Q: What does r2SCAN give for Sr4InP (C2/c)?
A: The site moments (In) is 0.09 μB.

Task: estimate the vdW-DF3-opt2 result for hexagonal Y<sub>3</sub>Sc<sub>3</sub>RhPbSi (P-6) (-1.2% biaxial strain parallel to (0001)).
Answer: volume 23.2 Å³ per atom

Task: estimate the r2SCAN result for rhombohedral CdAl<sub>4</sub>P<sub>4</sub>Se (R3m) (remark: signs depend on the cell's orientation).
Answer: electrons' part of the Pockels coefficient (r33) -1.83 pm/V, electrons' part of the Pockels coefficient (r22) 1.18 pm/V, electrons' part of the Pockels coefficient (r51) 0.84 pm/V and electrons' part of the Pockels coefficient (r13) 0.88 pm/V

Task: estimate the r2SCAN+rVV10 result for RhTeCl (C2/m).
Answer: rms displacement along one axis at 298 K (Rh) 0.089 Å, rms displacement along one axis at 298 K (Te) 0.091 Å and rms displacement along one axis at 298 K (Cl) 0.106 Å

Task: estimate the r2SCAN result for monoclinic Nd<sub>2</sub>NiPdO<sub>5</sub> (P2/m) (remark: 4f moments left out).
Answer: net magnetic moment 0.00 μB per atom

Q: What does r2SCAN give for orthorhombic Y<sub>3</sub>PdZn<sub>3</sub> (Imm2)?
A: The field gradient Vzz (Pd) is 12.8 ×10²¹ V/m², the field gradient's asymmetry (Pd) is 0.09, the quadrupole coupling size (Pd) is 204 MHz and the highest NQR line (Pd) is 61.1 MHz.

Task: estimate the r2SCAN result for tetragonal strontium hydride chloride (P4/nmm).
Answer: electrons per atom (filled shells, H 1s) 1.7, band centre from the valence band top (filled shells, H 1s) -0.43 eV, electrons per atom (filled shells, Cl 3p) 5.8 and band centre from the valence band top (filled shells, Cl 3p) -2.47 eV

Task: estimate the r2SCAN result for tetragonal YTi<sub>2</sub>Al<sub>5</sub> (I4/mmm).
Answer: plasma frequency 3.24 eV, rms Fermi velocity 4.06 ×10⁵ m/s, resistivity times mean free path 21.9 ×10⁻¹⁶ Ω m², lowest plasma frequency 2.26 eV, highest plasma frequency 3.63 eV and resistivity times mean free path along best axis 17.8 ×10⁻¹⁶ Ω m²

Task: estimate the r2SCAN result for Na4CeNp3N8 (R-3m).
Answer: magnetisation 0.24 T and spin polarisation at Fermi level 100 %

Q: What does r2SCAN give for V3CrB4 (Pmm2)?
A: The nearest neighbours (B–B) is 1.78 Å, the nearest neighbours (Cr–B) is 2.20 Å and the nearest neighbours (V–B) is 2.21 Å.

Task: estimate the r2SCAN result for tetragonal Li<sub>2</sub>AgSbS<sub>4</sub> (I-4).
Answer: rms displacement along one axis at 0 K (Li) 0.097 Å, rms displacement along one axis at 0 K (Ag) 0.056 Å, rms displacement along one axis at 0 K (Sb) 0.040 Å and rms displacement along one axis at 0 K (S) 0.058 Å

Q: What does r2SCAN+rVV10 give for tetragonal NaMg<sub>2</sub>AlTe<sub>4</sub> (I-42m)?
A: The net magnetic moment is 0.00 μB per atom.